Task: estimate the PBEsol result for ScMg3 (P63/mmc, No. 194).
Answer: cell volume V (Z = 2) 179.2 Å³

Q: What does PET-OMAD-S (machine-learned potential) give for Ag5Cu3 (Amm2, No. 38)?
A: The cell volume V is 235.0 Å³ and the number of atoms in the cell is 16.

Task: estimate the AM05 result for KRbLi2S2 (P4mm, No. 99).
Answer: cell volume V 136.3 Å³, number of formula units Z 1 and volume per atom 22.71 Å³

Task: estimate the rVV10 result for C32H22CuN8O4S4 (P1).
Answer: cell volume V (Z = 1) 787.0 Å³ and volume per atom 11.08 Å³